Calculated properties

formula; symmetry; system; method; unit cell dimension a [Å]; c-axis lattice parameter [Å]; ⟨d_NN⟩ (dopant site, 3-fold coordination) [Å]; per-atom volume change ΔV/V_0 [%]
Mg3BN3; #194; Hf replacing Mg (HfMg) (3-fold site), on 1 of 18 sublattice sites; DFT-r2SCAN; 3.618; 15.43; 2.068; 1.017